hexagonal Ta$_{2}$N(11-20) (No. 162), 5.3-Å-thick slab | N12 | density of states within about 0.2 eV of the Fermi energy 0.944 states/eV per atom
Al$_{3}$Y$_{2}$LaO$_{9}$ (No. 8) | HSE06 | atomic volume 12.1 Å³/atom